Computed values

r²SCAN+D3(BJ)-ATM gives the neutral Va$_{V}$ defect in Ti$_2$VMo$_5$ [No. 139] (simulation box of 32 atoms) a density of states within about 0.4 eV of the Fermi level of 0.946 states/eV per atom.

optB88-vdW+SOC gives monoclinic HfTaS2Se2 [P2/m] a density of states within about 0.4 eV of the Fermi level of 0.409 states/eV per atom.

r2SCAN predicts that Sc$_6$SiGeS$_4$ [No. 59] (2/2 superlattice) has a density of states within about 0.4 eV of the Fermi level of 0.310 states/eV per atom.

r²SCAN+SOC gives the Ti$_{Sc}$ defect in Y$_4$ScAs$_5$ [No. 87] (1-in-4 replacement) a density of states within about 0.4 eV of the Fermi level of 0.155 states/eV per atom.

LDA gives Fe$_3$Pd$_5$ [No. 65] (AFM stacking of FM (100) layers) a density of states within about 0.4 eV of the Fermi level of 1.066 states/eV per atom and a largest spin moment on one atom of 3.033 μB.

r2SCAN predicts that the neutral Va$_{Ge}$ defect (site 2 of 15) in Ge$_{15}$C [No. 1] (simulation box of 32 atoms) has a density of states within about 0.4 eV of the Fermi level of 0.175 states/eV per atom.

HSE06 predicts that LaZr$_3$Al$_8$ [No. 156] has a density of states within about 0.4 eV of the Fermi level of 0.302 states/eV per atom.

optB88-vdW predicts that La$_8$Rh$_5$Co [No. 82] has a density of states within about 0.4 eV of the Fermi level of 0.581 states/eV per atom.